DFT results

Within DFT (PBEsol), tetragonal Ta-W-Al compound Ta2W2Al (#139) is found to have a cell volume V (Z = 2) of 163.5 Å³. orthorhombic potassium lutetium fluoride (KLu2F7) (#65) was studied in DFT (PBE), where its cell volume V (Z = 2) equals 335.8 Å³. rhombohedral scandium zinc gallium selenide (ScZn3GaSe6) (#160) was studied in HSE06+D3(BJ), where its cell volume V (hexagonal axes) equals 749.1 Å³, its number of formula units Z equals 3 and its volume per atom equals 22.70 Å³. orthorhombic aluminum zirconium oxide (Al2ZrO5) (#63) was studied in DFT (r2SCAN), where its cell volume V (32 atoms) equals 356.7 Å³ and its volume per atom equals 11.15 Å³. Within DFT (r2SCAN), Li3PS4 (Pmn21) is found to have a cell volume V of 314.9 Å³ and a number of atoms in the cell of 16. Within DFT (PBEsol), rutile OsO2 is found to have a cell volume V (Z = 2) of 63.83 Å³. Within r2SCAN+rVV10, RbLiY2Se4 (Cmcm) is found to have a cell volume V of 849.6 Å³ and a number of formula units Z of 4. Within DFT (r2SCAN), orthorhombic In2AlGaP2As2 (#35) is found to have a cell volume V of 386.5 Å³ and a number of formula units Z of 2. monoclinic W-Mo-Al-Co compound W2MoAl7Co (#8) was studied in hybrid DFT (HSE06), where its cell volume V (22 atoms) equals 316.9 Å³ and its volume per atom equals 14.40 Å³. trigonal strontium zinc nitride (SrZn2N2) (#164) was studied in SevenNet-0 (machine-learned potential), where its cell volume V equals 69.17 Å³ and its number of formula units Z equals 1. rhombohedral EuHf(BO3)2 (#148) was studied in DFT (r2SCAN), where its cell volume V (hexagonal axes, Z = 3) equals 363.0 Å³ and its volume per atom equals 12.10 Å³. Within DFT (PBEsol), Ruddlesden-Popper Ba2SnO4 is found to have a cell volume V of 227.0 Å³ and a number of atoms in the cell of 14.